Computed values

Calculations on Zn2MoO4(TeO3) (space group P2_1, No. 4) with HSE06 yield a conventional cell volume (22 atoms) of 320.8 Å³. Calculations on Ni6TaGeSi (space group P-6, No. 174) with MACE-MPA-0 (machine-learned potential) yield a cell volume of 107.9 Å³ and a number of formula units Z of 1. Calculations on Sr2Ca2Mg (space group I4/mmm, No. 139) with r2SCAN+SOC yield a cell volume V (Z = 2) of 433.3 Å³ and a volume per atom of 43.33 Å³. Calculations on Ni2Al (space group Pnma) with EAM (force field) (remark: doubtful: it relaxed to a cell whose proportions differ from the given one's by over 8%) yield a unit cell volume (Z = 4) of 151.4 Å³ and a volume per atom of 12.62 Å³. Calculations on RhPdZnAl (space group P4mm, No. 99) with PBEsol yield a unit cell volume of 53.81 Å³ and a number of atoms in the cell of 4. With r2SCAN+U, we obtain for SrCu2O2 (space group I4_1/amd, No. 141) a cell volume (20 atoms) of 290.4 Å³. Calculations on Zr7RuPd16Ga8 (space group Fm-3m, No. 225) with r²SCAN yield a unit cell volume (128 atoms) of 2080 Å³. Calculations on Si2CO6 (space group C2) with PBEsol yield a cell volume V of 186.5 Å³, a number of formula units Z of 2 and a volume per atom of 10.36 Å³. Calculations on TlO3Br (space group R3m, No. 160) with r²SCAN yield a unit cell volume (hexagonal axes) of 266.6 Å³ and a number of formula units Z of 3. With r²SCAN, we obtain for Mg2AlVO6 (space group R3, No. 146) a unit cell volume (hexagonal axes, Z = 3) of 287.7 Å³. Calculations on Ni2ZrSn (space group Fm-3m) with OFR2 yield a cell volume (Z = 4) of 244.0 Å³. With PBEsol, we obtain for CuTi2As3 (space group P-4m2, No. 115) a unit cell volume (Z = 1) of 93.79 Å³.